- C₁₁H₉F₂NO₃ (space group P2₁, #4): r²SCAN+rVV10 shifted to the HSE06 gap direct-transition absorption onset at α = 1 × 10⁴ cm⁻¹ 5.67 eV, computed onset energy in excess of the band gap E_g 0.02 eV, direct-transition absorption onset at α = 10 × 10⁴ cm⁻¹ 5.69 eV, coefficient of direct absorption for 589 nm light 0.00 per μm, theoretical maximum power conversion efficiency of a 0.5 μm thick solar cell from direct absorption 0.0 %
- PaKRb₂F₈ (space group I4̄m2, #119): r²SCAN shifted to the HSE06 gap direct-transition absorption onset at α = 1 × 10⁴ cm⁻¹ 6.87 eV, computed onset energy in excess of the band gap E_g 0.09 eV, direct-transition absorption onset at α = 10 × 10⁴ cm⁻¹ 7.00 eV, coefficient of direct absorption for 589 nm light 0.00 per μm, theoretical maximum power conversion efficiency of a 0.5 μm thick solar cell from direct absorption 0.0 %